r²SCAN predicts that antiperovskite Ti3InN has a volume of the unit cell of 73.80 Å³ and a number of formula units Z of 1. GGA-PBE gives Ti2SiGe in Immm a conventional cell volume of 123.6 Å³ and a number of atoms in the cell of 8. GGA-PBE gives chromium tetraphosphide (CrP4) in C2/c a cell volume V of 300.0 Å³ and a number of formula units Z of 4. MACE-MPA-0 (machine-learned potential) predicts that LiGaSiO4 in C2/m has a volume of the unit cell of 274.9 Å³ and a number of atoms in the cell of 28. r2SCAN+rVV10 gives MgSb2Se4 in Cmc21 a conventional cell volume of 753.8 Å³ and a number of formula units Z of 4. r²SCAN predicts that Hf2TiVAs2 in P-4m2 has a unit-cell volume of 100.0 Å³ and a number of formula units Z of 1. r²SCAN gives Cd3HgS2Te2 in R3m a conventional cell volume (hexagonal axes) of 723.8 Å³ and a number of atoms in the cell of 24. r2SCAN+rVV10 predicts that HgBr in I4/mmm has a unit cell volume of 238.9 Å³ and a number of atoms in the cell of 8. r2SCAN+rVV10 gives Tl3CaHgTa3O14 in C2/c a cell volume V (88 atoms) of 1155 Å³. r2SCAN+D3(BJ) predicts that Hf3VS2Se6 in Cm has a volume of the conventional unit cell (24 atoms) of 560.8 Å³ and a volume per atom of 23.37 Å³. r²SCAN gives ZnGa2Se2Te2 in P1 a conventional cell volume of 192.4 Å³, a number of atoms in the cell of 7 and a volume per atom of 27.49 Å³. GGA-PBEsol predicts that In2Sb2Se3Te3 in Imm2 (remark: doubtful: it relaxed to a cell whose proportions differ from the given one's by over 8%) has a unit cell volume of 548.4 Å³ and a number of formula units Z of 2. r²SCAN gives Nb2NiPtSi4 in P-4m2 a conventional cell volume of 115.7 Å³ and a number of formula units Z of 1. r²SCAN predicts that CePt2Sn2 in P4/nmm has a conventional cell volume of 225.1 Å³ and a number of formula units Z of 2. rVV10 gives Cu2CdSiO4 in P4mm a volume of the conventional unit cell (Z = 1) of 91.26 Å³. r²SCAN predicts that AgCu2VSe4 in P-42m has a volume of the unit cell (8 atoms) of 191.7 Å³.